DFT results

crystal	symmetry	method	result
NbGaGe	Cmcm	r2SCAN	energy above the convex hull 13 meV per atom; cohesive energy per atom 4.74 eV atom⁻¹; D(E_F) 0.24 per eV per atom; bare electronic specific heat coefficient γ 1.71 mJ/(mol K²); D_calc 8.00 g/cm³
AgCu2GeF8	P-1	r2SCAN+U	energy above the convex hull 95 meV per atom; D(E_F) 0.44 per eV per atom; bare electronic specific heat coefficient γ 12.4 mJ/(mol K²); D_calc 4.86 g/cm³